Task: estimate the DFT-PBE result for L12 Fe3Pd.
Answer: unit cell volume 51.79 Å³, number of formula units Z 1 and volume per atom 12.95 Å³

Task: estimate the DFT-PBEsol result for WB2 [Cmmm].
Answer: volume of the unit cell 52.05 Å³ and number of atoms in the cell 6

Q: What does DFT-PBEsol give for CsNa2SbSe4 [I-42m]?
A: The volume of the conventional unit cell (16 atoms) is 526.4 Å³.

Q: What does vdW-DF2 give for ordered WS0.5Te0.5Se [Cm]?
A: The conventional cell volume (24 atoms) is 578.3 Å³.

Q: What does SOGGA11 give for LaMgPtGe2 [I-4m2]?
A: The unit cell volume (10 atoms) is 203.9 Å³ and the volume per atom is 20.39 Å³.

Q: What does r2SCAN+rVV10 give for KBaAu2Sb2 [P-3m1]?
A: The cell volume is 186.5 Å³ and the number of atoms in the cell is 6.

Task: estimate the LAK result for NbN [I41md].
Answer: volume of the conventional unit cell 91.42 Å³, number of atoms in the cell 8 and volume per atom 11.43 Å³

Q: What does revTPSS give for Ti2VMn [Fm-3m]?
A: The unit cell volume is 224.2 Å³ and the number of formula units Z is 4.